Computed values

- LuIr$_{2}$ (space group Fd-3m): r2SCAN meta-GGA E$_{f}$ -0.88 eV atom⁻¹
- Pb2Mn5O12 (space group C2/m): r²SCAN+U+rVV10 E$_{f}$ -1.76 eV atom⁻¹
- ScGa$_{5}$N$_{6}$ (space group P-4m2): PET-OMat-S (machine-learned potential) E$_{f}$ -0.68 eV atom⁻¹
- NbTiCSi (space group R3m): DFT-LDA (remark: doubtful: it includes the strain energy of another functional's geometry) E$_{f}$ -0.64 eV atom⁻¹
- TiNbAlB$_{6}$ (space group P-6m2): r2SCAN meta-GGA E$_{f}$ -0.63 eV atom⁻¹
- CaAlF$_{6}$ (space group Fm-3m): GGA-PBEsol E$_{f}$ -3.19 eV atom⁻¹
- Pt$_{5}$Cd (space group Cmmm): DFT-LDA (remark: doubtful: it includes the strain energy of another functional's geometry) E$_{f}$ -0.12 eV atom⁻¹
- Ca$_{2}$Al$_{3}$Ge (space group P-6m2): SevenNet-0 (machine-learned potential) (remark: doubtful: it relaxed to a cell whose proportions differ from the given one's by over 8%) E$_{f}$ -0.36 eV atom⁻¹
- YRu$_{2}$Li$_{3}$ (space group P6/mmm): HSE06 hybrid DFT E$_{f}$ 0.09 eV atom⁻¹
- Ni10PbSiAs2 (space group I4/mmm): OFR2 (remark: doubtful: it includes the strain energy of another functional's geometry) E$_{f}$ -0.18 eV atom⁻¹
- AgNpBr$_{6}$ (space group C2/m): r²SCAN+rVV10 E$_{f}$ -1.12 eV atom⁻¹
- ordered Hg$_{0.2}$Zn$_{0.8}$S (space group I-4): optB88-vdW E$_{f}$ -0.96 eV atom⁻¹